With HSE06, we obtain for the N-N pair (N_i–N_i) in 4H-SiC in #186 (remark: the host may rearrange around N_i–N_i(+2); shallow levels aren't counted) a maximum stable charge of 2 e.

With r2SCAN, we obtain for the Ca-La-Al compound Ca2LaAl9 in #166 an average Bader volume of Ca of 14.6 Å^3, an average Bader volume of La of 23.9 Å^3 and an average Bader volume of Al of 21.4 Å^3.

Calculations on GeVO4 in #65 with r2SCAN+U yield an average Bader volume of Ge of 6.1 Å^3, an average Bader volume of V of 6.7 Å^3 and an average Bader volume of O of 11.1 Å^3.

Calculations on potassium phosphide (KP) in #19 with r2SCAN and r2SCAN+rVV10 (remark: signs depend on the cell's orientation) yield an electronic part of the linear electro-optic coefficient r41 of 0.59 pm/V, an electronic part of the linear electro-optic coefficient r63 of 0.35 pm/V and an electronic part of the linear electro-optic coefficient r52 of 0.35 pm/V.

Calculations on CdC7H2O6·3H2O in #1 with r2SCAN yield a nearest-neighbour H–O distance of 0.97 Å, a nearest-neighbour H–C distance of 1.08 Å, a nearest-neighbour C–O distance of 1.24 Å and a nearest-neighbour Cd–O distance of 2.26 Å.

Calculations on MgCu2GeSe4 in I-42m (+3% uniaxial strain along [001], other dimensions held) with r2SCAN yield a min. optical phonon freq. at Γ (imag. as negative) of 64.25 cm⁻¹.

With r2SCAN+rVV10, we obtain for Ca2Cs3At2Br5 in #139 an electron mass m* in the basal (ab) plane of 0.32 m_e and an effective electron mass in the c direction of 0.35 m_e.

With r2SCAN+rVV10, we obtain for an ErAs(100) (Fm-3m)/InAs(100) (F-43m) stack (remark: this method failed a lab check: work of separation) a work of separation of 0.69 J m⁻².

With r2SCAN, we obtain for TaGeAs in #129 a PDOS(EF) of tantalum 5d orbitals per eV per atom of Ta of 0.48, a PDOS(EF) of germanium 4s orbitals per eV per atom of Ge of 0.015, a PDOS(EF) of germanium 4p orbitals per eV per atom of Ge of 0.090, a PDOS(EF) of arsenic 4s orbitals per eV per atom of As of 0.011 and a PDOS(EF) of arsenic 4p orbitals per eV per atom of As of 0.15.

Calculations on C13H14O3S2 in P21 with r2SCAN+rVV10 yield a modulus of rigidity of 4.0 GPa, a modulus of elasticity in tension of 10.7 GPa, a Poisson's ratio ν of 0.33, a density of 1.46 g/cm3, a bulk modulus B of 9.9 GPa and an AU of 0.95.

Calculations on ordered In0.4Sc0.6N in #12 with RPA@r2SCAN yield a formation enthalpy of -1.18 eV/atom.

Calculations on Ca5MgCu in P4/mmm with r2SCAN yield a reflectance at a wavelength of 450 nm of 61 %, a reflectance at a wavelength of 550 nm of 75 %, a reflectance at a wavelength of 633 nm of 76 % and a reflectance at a wavelength of 650 nm of 76 %.